First-principles data

1. EuPaP2 (space group R-3m): r2SCAN Re εr at 633 nm wavelength 12, Im(ε) at 633 nm 8.1
2. BaPt2Ge2 (space group C2/m): r2SCAN DOS at the Fermi level (SOC included) 0.29 per eV per atom